First-principles data

Q: What does r2SCAN+D3(BJ)-ATM give for Sr₃Ga₄ intermetallic [#71]?
A: The unit-cell volume (14 atoms) is 397.4 Å³.

Task: estimate the MACE-MPA-0 (machine-learned potential) result for GaGeSb [#166].
Answer: unit-cell volume (hexagonal axes) 503.3 Å³, number of formula units Z 6 and volume per atom 27.96 Å³

Task: estimate the DFT-PBE result for Au₄GeSiSb₄ [#38].
Answer: unit-cell volume 490.5 Å³ and number of atoms in the cell 20

Q: What does DFT-HSE06 give for magnesium zinc selenide (Mg₄ZnSe₅) [#160]?
A: The unit-cell volume (hexagonal axes) is 771.5 Å³ and the number of atoms in the cell is 30.

Q: What does DFT-r2SCAN give for V₂WSiGe₅ [#1]?
A: The unit-cell volume (9 atoms) is 129.1 Å³.

Task: estimate the r2SCAN+D4 result for Hg₅Al₂I₂Br₆ [#2].
Answer: unit-cell volume 503.9 Å³, number of formula units Z 1 and volume per atom 33.59 Å³

Task: estimate the PET-OMAD-S (machine-learned potential) result for SiGe [P-6m2].
Answer: unit-cell volume 84.88 Å³ and number of atoms in the cell 4

Task: estimate the DFT-PBEsol result for TiW2NbO8 [Pmmm].
Answer: unit-cell volume (12 atoms) 132.0 Å³ and volume per atom 11.00 Å³

Q: What does DFT-PBEsol give for Ag₅CdSn₂ intermetallic [#25]?
A: The unit-cell volume is 150.2 Å³ and the number of atoms in the cell is 8.

Q: What does r2SCAN+rVV10 give for Cs3Rb2OBr3 [P4/mmm]?
A: The unit-cell volume (9 atoms) is 364.7 Å³ and the volume per atom is 40.52 Å³.

Task: estimate the DFT-r2SCAN result for potassium chromium silver arsenide (K₄CrAgAs₃) [#11].
Answer: unit-cell volume (Z = 2) 556.9 Å³ and volume per atom 30.94 Å³

Q: What does r2SCAN+rVV10 give for CdV₂SBr₄ [#164]?
A: The unit-cell volume is 190.6 Å³, the number of formula units Z is 1 and the volume per atom is 23.82 Å³.

Q: What does DFT-r2SCAN give for Li2FeS2 [P21/m]?
A: The unit-cell volume is 164.1 Å³, the number of atoms in the cell is 10 and the volume per atom is 16.41 Å³.

Task: estimate the DFT-r2SCAN result for CsP3O8 [P1].
Answer: unit-cell volume 203.3 Å³ and number of atoms in the cell 12

Task: estimate the DFT (LDA) result for Ga3PAsSb [P3m1].
Answer: unit-cell volume (Z = 1) 138.5 Å³ and volume per atom 23.09 Å³

Task: estimate the DFT-r2SCAN result for potassium lithium palladium fluoride (K₃Li₂PdF₉) [#164].
Answer: unit-cell volume (Z = 1) 201.6 Å³

Q: What does AM05 give for titanium iron nitride (Ti₇FeN₂) [#225] (remark: not the ground state)?
A: The unit-cell volume (40 atoms) is 541.7 Å³ and the volume per atom is 13.54 Å³.

Task: estimate the DFT-r2SCAN result for columbite-type stannic oxide.
Answer: unit-cell volume (Z = 4) 142.4 Å³

Task: estimate the BEEF-vdW result for barium gold zinc arsenide (Ba₃Au₂Zn₂As₄) [#164].
Answer: unit-cell volume 302.1 Å³ and number of formula units Z 1

Q: What does r2SCAN+rVV10 give for Ac₄Si₂PO₈Cl [#11]?
A: The unit-cell volume is 552.0 Å³ and the number of formula units Z is 2.

Task: estimate the CHGNet 0.3.0 (machine-learned potential) result for hexagonal close-packed palladium.
Answer: unit-cell volume (2 atoms) 30.81 Å³

Task: estimate the DFT-HSE06 result for copper cadmium gallium telluride (CuCd₂GaTe₄) [#121].
Answer: unit-cell volume 502.1 Å³ and number of formula units Z 2

Task: estimate the PET-OMat-S (machine-learned potential) result for FePdPt₂ intermetallic [#123] (remark: not the ground state).
Answer: unit-cell volume (Z = 1) 59.20 Å³ and volume per atom 14.80 Å³

Q: What does WC give for calcium palladium gold phosphide (CaPdAuP₂) [#119]?
A: The unit-cell volume (10 atoms) is 175.4 Å³.

Q: What does DFT-r2SCAN give for Mn₂Ni₂GeSb [#122]?
A: The unit-cell volume is 378.2 Å³ and the number of formula units Z is 4.

Task: estimate the PET-OMAD-S (machine-learned potential) result for SrPdAs [Cmcm].
Answer: unit-cell volume 277.6 Å³, number of atoms in the cell 12 and volume per atom 23.13 Å³

Q: What does PET-OMAD-S (machine-learned potential) give for GaAlNSb [#156]?
A: The unit-cell volume (8 atoms) is 138.7 Å³.

Task: estimate the DFT (LDA) result for face-centered cubic cobalt metal.
Answer: unit-cell volume 40.04 Å³, number of atoms in the cell 4 and volume per atom 10.01 Å³

Task: estimate the r2SCAN+U result for Lu2CuO4 [I4/mmm].
Answer: unit-cell volume 164.4 Å³, number of formula units Z 2 and volume per atom 11.74 Å³

Task: estimate the DFT-r2SCAN result for double perovskite Sr₂ErTaO₆.
Answer: unit-cell volume (Z = 2) 278.2 Å³

Task: estimate the DFT-r2SCAN result for Y4Co3C5 [C2/m].
Answer: unit-cell volume 353.5 Å³, number of formula units Z 2 and volume per atom 14.73 Å³

Q: What does DFT-HSE06 give for Ru₂Pt intermetallic [#139]?
A: The unit-cell volume (6 atoms) is 83.16 Å³.